Computed values

compound	symmetry	method	result
CaCrSiO5	C2/c	PBE+U	cell volume V 367.7 Å³; number of atoms in the cell 32
Ga3AlP2NAs	Pm	rMS-RPBEl	cell volume V (Z = 1) 150.0 Å³; volume per atom 18.75 Å³
ReIrB4	Pmm2	r²SCAN+rVV10	cell volume V (6 atoms) 55.56 Å³; volume per atom 9.260 Å³
Na$_{3}$H$_{3}$O$_{2}$	Cm, no. 8	r2SCAN meta-GGA	cell volume V 172.6 Å³; number of atoms in the cell 16; volume per atom 10.79 Å³
Nb$_{2}$CAs MAX phase	P6$_{3}$/mmc, no. 194	r2SCAN meta-GGA	cell volume V 115.0 Å³; number of atoms in the cell 8; volume per atom 14.38 Å³
Sn$_{4}$PbO$_{9}$	C2, no. 5	MACE-MPA-0 (machine-learned potential)	cell volume V (Z = 2) 450.7 Å³
NiSr	P6$_{3}$/mmc, no. 194	SevenNet-0 (machine-learned potential)	cell volume V 99.75 Å³; number of formula units Z 2
BaAu3GaS4	C2221	r2SCAN meta-GGA	cell volume V 913.0 Å³; number of formula units Z 4; volume per atom 25.36 Å³
Tm$_{8}$Pb$_{15}$GeSb$_{8}$O$_{48}$	P1, no. 1	r²SCANh	cell volume V 1123 Å³; number of formula units Z 1
Ga$_{4}$Pd$_{2}$Sc$_{3}$	P-6, no. 174	r2SCAN meta-GGA	cell volume V (9 atoms) 156.0 Å³
In$_{3}$Sc$_{7}$S$_{12}$	C2/c, no. 15	r²SCAN+rVV10	cell volume V 1922 Å³; number of atoms in the cell 88; volume per atom 21.84 Å³
CoNiPI	P3m1	rev-vdW-DF2	cell volume V 77.52 Å³; number of formula units Z 1
elemental lead	Im-3m, no. 229	PET-OMat-S (machine-learned potential)	cell volume V 63.18 Å³; number of atoms in the cell 2; volume per atom 31.59 Å³
YbNbB$_{2}$O$_{6}$	R-3, no. 148	r2SCAN meta-GGA	cell volume V (hexagonal axes, Z = 3) 331.8 Å³; volume per atom 11.06 Å³
Nb5Si3	I4/mcm	PET-OMat-S (machine-learned potential)	cell volume V 521.6 Å³; number of atoms in the cell 32
Al$_{4}$NbTi	Amm2, no. 38	PET-OMAD-S (machine-learned potential)	cell volume V 191.5 Å³; number of atoms in the cell 12